DFT results

Dy2Ru2O7 (space group Fd-3m) | r2SCAN | mean Bader atomic volume of dysprosium 12.9 Å3 | mean Bader atomic volume of ruthenium 11.1 Å3 | mean Bader atomic volume of oxygen 11.8 Å3
KSeO2Cl (space group P21/m) | r2SCAN | mean Bader atomic volume of potassium 21.5 Å3 | mean Bader atomic volume of selenium 17.6 Å3 | mean Bader atomic volume of chlorine 31.6 Å3 | mean Bader atomic volume of oxygen 19.7 Å3